Calculated properties

crystal; space group; method; result
YTiVIr2; I-4m2; hybrid DFT (HSE06); "unit cell volume (10 atoms) 183.4 Å³; volume per atom 18.34 Å³"
Si2CS2; I-4m2; hybrid DFT (HSE06); "unit cell volume 185.9 Å³; number of atoms in the cell 10"